When Mg2GaO4 [I4/mmm] is calculated with r2SCAN, the cell volume V (Z = 2) is 150.4 Å³. We ran GAM on AgSbTe2 [C2/m] and found that its cell volume V is 255.3 Å³ and its number of formula units Z is 2. We ran r2SCAN on Hf2TiN2 [R3m] and found that its cell volume V (hexagonal axes) is 195.2 Å³ and its number of formula units Z is 3. We ran MACE-MPA-0 (machine-learned potential) on Ag3GeS4 [Pmn21] and found that its cell volume V is 368.9 Å³ and its number of formula units Z is 2. When CaGa2Ge2O8 [P21/c] is calculated with r2SCAN, the cell volume V is 725.4 Å³ and the number of formula units Z is 4. We ran PET-OMAD-S (machine-learned potential) on LaSi4Ge [Cm] and found that its cell volume V is 219.1 Å³ and its number of formula units Z is 2. When NbRuMo [P3m1] is calculated with r2SCAN+SOC, the cell volume V (Z = 1) is 47.05 Å³. We ran PBEsol on CdMgGa4O8 [F-43m] and found that its cell volume V is 616.6 Å³ and its number of atoms in the cell is 56. We ran r2SCAN on Ac2MgGeO6 [P4/mmm] and found that its cell volume V (Z = 1) is 122.8 Å³. We ran r2SCAN on Zr2MnFe3 [Pmna] and found that its cell volume V is 181.4 Å³ and its number of formula units Z is 2. When Na2Al2SiSb [P4mm] is calculated with PET-OMat-S (machine-learned potential), the cell volume V is 144.7 Å³ and the number of formula units Z is 1. When Zr7CN8 [C2/m] is calculated with r2SCAN, the cell volume V (32 atoms) is 434.2 Å³. When GaAlO3 [Pm-3m] is calculated with PBEsol, the cell volume V (Z = 1) is 48.09 Å³. When Na2IrBr6 [Fm-3m] is calculated with r2SCAN, the cell volume V is 1039 Å³ and the number of formula units Z is 4. When In2Al2PSb3 [P4mm] is calculated with r2SCAN, the cell volume V is 199.2 Å³, the number of formula units Z is 1 and the volume per atom is 24.90 Å³. When pyrite-type GeN2 [Pa-3] is calculated with AM05, the cell volume V (Z = 4) is 104.1 Å³.